DFT results

## IrSi (iridium monosilicide) (P213)
PET-OMat-S (machine-learned potential) results
cell volume V: 109.0 Å³
number of atoms in the cell: 8

## SnSiO4 (P21/c)
MACE-MPA-0 (machine-learned potential) results
cell volume V: 121.6 Å³
number of formula units Z: 2

## Rh3Al4 (R-3m)
SevenNet-l3i5 (machine-learned potential) results
cell volume V (hexagonal axes): 315.1 Å³
number of formula units Z: 3

## TiMo2Cu (P4mm)
r2SCAN results
cell volume V (Z = 1): 59.37 Å³
volume per atom: 14.84 Å³

## Sr6TeS4Se (C2/m)
PET-OMat-S (machine-learned potential) results
cell volume V (24 atoms): 722.3 Å³

## KLuW2O8 (KLuW) (C2/c)
r2SCAN+D4 results
cell volume V: 611.5 Å³
number of atoms in the cell: 48

## NaEuS2 (R-3m)
HSE06 results
cell volume V (hexagonal axes, 12 atoms): 283.6 Å³

## Na5Rh2OsO8 (C2/m)
r2SCAN results
cell volume V (Z = 2): 351.0 Å³
volume per atom: 10.97 Å³

## Cs2CdTe2O6 (R-3m)
SevenNet-0+D3(BJ) (machine-learned potential) results
cell volume V (hexagonal axes, 33 atoms): 667.6 Å³

## SrCoGe2 (Cmcm)
r2SCAN results
cell volume V: 315.4 Å³
number of formula units Z: 4

## Ta2Os2Ga (R-3m)
r2SCAN results
cell volume V (hexagonal axes, Z = 6): 468.3 Å³

## Na3Li2PuO6 (C2/m)
r2SCAN+U results
cell volume V: 270.0 Å³
number of formula units Z: 2
volume per atom: 11.25 Å³

## HfTa2NbC4 (P2/m)
PBEsol results
cell volume V (Z = 1): 89.95 Å³

## Zn2RhV3O8 (R-3m)
r2SCAN results
cell volume V (hexagonal axes): 447.7 Å³
number of formula units Z: 3

## MnP-type nickel monosilicide
r2SCAN+rVV10 results
cell volume V (Z = 4): 94.48 Å³

## Mg2NiNb2O8 (C2/c)
r2SCAN results
cell volume V: 565.8 Å³
number of formula units Z: 4

## TaRu3Al2 (P4/mmm)
r2SCAN results
cell volume V: 85.01 Å³
number of atoms in the cell: 6

## NaBi (P63/mmc)
PBEsol results
cell volume V (Z = 2): 118.8 Å³

## Ag6Mo10O33 (P-1)
B3LYP results
remark: it relaxed far from the starting structure
cell volume V (49 atoms): 756.1 Å³

## GaP (gallium(III) phosphide) (P42/mnm)
PET-OMAD-S (machine-learned potential) results
cell volume V: 169.4 Å³
number of atoms in the cell: 8

## Mn6FeNi (Pm-3)
PBE results
remark: doubtful
cell volume V: 85.62 Å³
number of atoms in the cell: 8

## D03-ordered triiron aluminide
PBE results
cell volume V (16 atoms): 189.3 Å³
volume per atom: 11.83 Å³

## HfTiAu2 (P4mm)
HSE06 results
cell volume V (4 atoms): 72.24 Å³
volume per atom: 18.06 Å³

## TiTa2VC2 (Pm)
PBEsol results
cell volume V: 75.43 Å³
number of formula units Z: 1
volume per atom: 12.57 Å³

## KAg3CdC6N6 (P312)
HSE06 results
cell volume V (Z = 1): 368.6 Å³
volume per atom: 21.68 Å³

## Sr3Ca3GeO8 (C2/m)
r2SCAN results
cell volume V (30 atoms): 460.5 Å³

## MgMoO4 (C2/c)
MACE-MPA-0 (machine-learned potential) results
cell volume V (24 atoms): 280.8 Å³

## CsLiZnGeP4 (I-4)
r2SCAN+rVV10 results
cell volume V (Z = 2): 386.9 Å³

## Cr3Si-type Mo3Sn
SG4 results
cell volume V (Z = 2): 130.0 Å³

## SrMg2TcN4 (Pmn21)
r2SCAN results
cell volume V: 232.6 Å³
number of atoms in the cell: 16

## CrO (P42/mmc)
HSE06 results
cell volume V (Z = 2): 46.80 Å³

## type-I clathrate K4Si23
RPBE results
cell volume V: 1132 Å³
number of atoms in the cell: 54
volume per atom: 20.97 Å³